Task: estimate the r2SCAN+U result for LiNbO3-type MnSnO3.
Answer: spontaneous polarization P_s 54.7 μC/cm², barrier height for polarisation switching, upper bound 37.4 meV atom⁻¹, polar well depth ΔE per atom (upper bound) 37.4 meV atom⁻¹, upper bound on the ideal switching field 13.9 MV/cm and total-energy difference E(nonpolar reference) − E(polar) 37.4 meV atom⁻¹

Task: estimate the DFT (r2SCAN) result for the zinc gallium tantalum nitride Zn2GaTaN4 [Pmn2_1].
Answer: spontaneous polarization P_s 127 μC/cm², barrier height for polarisation switching, upper bound 145 meV atom⁻¹, polar well depth ΔE per atom (upper bound) 145 meV atom⁻¹, upper bound on the ideal switching field 28.4 MV/cm and total-energy difference E(nonpolar reference) − E(polar) 145 meV atom⁻¹

Task: estimate the r2SCAN+U result for Zn2MnSbO6 [P1].
Answer: spontaneous polarization P_s 50.5 μC/cm² and barrier height for polarisation switching, upper bound 17.5 meV atom⁻¹

Task: estimate the r2SCAN+U result for Cd(VO)2(PO4)2 [Fdd2].
Answer: spontaneous polarization P_s 18.3 μC/cm² and barrier height for polarisation switching, upper bound 12.8 meV atom⁻¹

Task: estimate the DFT (r2SCAN) result for the barium indium gallium oxide Ba2InGaO5 [Imma].
Answer: spontaneous polarization P_s 0.0 μC/cm²

Q: What does DFT (r2SCAN) give for the bismuth magnesium titanium oxide Bi2MgTiO6 [R3]?
A: The spontaneous polarization P_s is 107 μC/cm², the barrier height for polarisation switching, upper bound is 59.1 meV atom⁻¹, the polar well depth ΔE per atom (upper bound) is 37.3 meV atom⁻¹, the upper bound on the ideal switching field is 24.4 MV/cm and the total-energy difference E(nonpolar reference) − E(polar) is 37.3 meV atom⁻¹.

Q: What does DFT (r2SCAN) give for ordered In0.5Al0.5N [Pmc2_1]?
A: The spontaneous polarization P_s is 122 μC/cm², the barrier height for polarisation switching, upper bound is 225 meV atom⁻¹, the polar well depth ΔE per atom (upper bound) is 225 meV atom⁻¹, the upper bound on the ideal switching field is 41.8 MV/cm and the total-energy difference E(nonpolar reference) − E(polar) is 225 meV atom⁻¹.

Task: estimate the r2SCAN, at 0 K, by one route result for the cesium bismuth molybdenum oxide Cs5BiMo4O16 [C2/c].
Answer: spontaneous polarization P_s 0 μC/cm²